DFT results

At the AMSET without the carriers' screening of phonons (r2SCAN's bands fitted to HSE06's, with spin-orbit coupling) level, wurtsalt ZnZrN2 shows an AMSET hole drift mobility at T = 600 K of 21 cm² V⁻¹ s⁻¹, a maximum p-type power factor at 600 K from AMSET of 9.5 μW/(cm K²), an AMSET thermopower at 600 K for 10¹⁹ cm⁻³ hole doping of 362 μV/K, a peak p-type ZT at 600 K with an assumed lattice thermal conductivity of 0.42, a μh (AMSET, 600 K, second-best axis) of 27 cm² V⁻¹ s⁻¹ and a Fröhlich scattering rate for holes in the pristine material at 600 K of 119.8 per ps.
According to AMSET without the carriers' screening of phonons (r2SCAN's bands fitted to HSE06's, with spin-orbit coupling), ilmenite-type TiSnO3 has an AMSET hole drift mobility at T = 600 K of 26 cm² V⁻¹ s⁻¹, a maximum p-type power factor at 600 K from AMSET of 2.5 μW/(cm K²), an AMSET thermopower at 600 K for 10¹⁹ cm⁻³ hole doping of 237 μV/K, a peak p-type ZT at 600 K with an assumed lattice thermal conductivity of 0.13, a μh (AMSET, 600 K, second-best axis) of 30 cm² V⁻¹ s⁻¹ and a Fröhlich scattering rate for holes in the pristine material at 600 K of 141.7 per ps.
At the AMSET, without screening, in r2SCAN with spin-orbit coupling level, ordered GeSe0.5S0.5 (space group Pmc21) (temperature: 600, carriers: holes, doping: 19) shows an AMSET hole drift mobility at T = 600 K of 9 cm² V⁻¹ s⁻¹, an AMSET thermopower at 600 K for 10¹⁹ cm⁻³ hole doping of 468 μV/K and a maximum p-type power factor at 600 K from AMSET of 14.7 μW/(cm K²).